Calculated properties

We ran r2SCAN+U on orthorhombic FeTi₁₁O₂₄ (Immm, no. 71) and found that its volume is 10.4 A^3/atom.